When Co2Ni6Ir (space group #12) is calculated with DFT (r2SCAN), the states at the Fermi level is 0.86 per eV per atom.
When Hf3Ru4Ge (space group #47) is calculated with DFT (r2SCAN), the colour CIELAB (L*) is 75, the colour CIELAB (a*) is 1, the colour CIELAB (b*) is 0.00 and the colour CIELAB (C*) is 1.
We ran WC on MgPb4S5 (space group #12) and found that its calculated widest gap near the Fermi level is 0.202 eV and its calculated gap between filled and empty levels is 0.202 eV.
We ran r2SCAN with HSE06 band edges on Au3Ba on amorphous ZrO2 (remark: a learned potential made the glass; doubtful) and found that its hole barrier is 4.29 eV.